PBEsol run on U2N2Te (space group I4/mmm), +1.8% shear strain between [100] and [001] finished: theoretical VBM–CBM gap = 0.00 eV
r2SCAN run on ordered Hf0.5Zr0.5Co (space group P4/mmm) finished: D(E_F) = 0.45 per eV per atom
r2SCAN run on cubic BaBiO3 (space group Fm-3m) finished: ratio of absorption cross-section to particle volume for a small sphere suspended in water at wavelengths of 400 to 700 nm = 13 μm²/μm³, ratio of absorption cross-section to particle volume for a small sphere suspended in water at wavelengths of 700 to 1350 nm = 11 μm²/μm³
r2SCAN run on CaCrF5 (space group Immm) (remark: doubtful) finished: average electron effective mass = 1.35 m₀
r2SCAN run on Co2GeZn (space group P4/mmm), (110) slab, film 8.0 angstroms in thickness finished: E_surf = 1.45 J m⁻²
r2SCAN+U run on Bi2NiPtO8 (space group P2/m) finished: theoretical density = 9.13 g cm⁻³
AFQMC on the volume (with the RPA's size correction) run on MgBePN3 (space group Cc) finished: volume from auxiliary-field quantum Monte Carlo = 9.20 Å3/atom, relative change in cell volume on going from DFT to auxiliary-field QMC = 0.3 %, auxiliary-field QMC bulk modulus B = 196 GPa
r2SCAN+rVV10 run on Tl2UBr5Cl (space group I4mm) finished: formation energy per atom = -1.36 eV atom⁻¹
HSE06+D3 run on AsCa2PS6 (space group R3) (remark: without LO-TO splitting) finished: highest Γ-point phonon frequency = 586 1/cm
PET-OMat-S (machine-learned potential) run on MnFe2ZnN (space group P4/mmm), +2% biaxial strain in the (110) plane finished: lowest optical-branch frequency at the BZ center (negative for an imaginary mode) = 161.1 1/cm
rev-vdW-DF2 run on PdTe2 (space group P-3m1) finished: area fraction of the dominant facet family in the Wulff shape = 32 %, elongation of the equilibrium crystal habit = 1, sphericity of the Wulff shape = 0.89, formation energy ΔE_f for a 5 nm crystallite = -0.225 eV atom⁻¹
r2SCAN run on CuInSe3Zr (space group Cmcm) finished: ε_∞ = 13.9, ionic contribution to the dielectric constant = 48.5, refraction index = 3.73, n_max − n_min = 0.396, reflectivity below the band gap = 0.333, optical polarizability = 27.2 Å³ per formula unit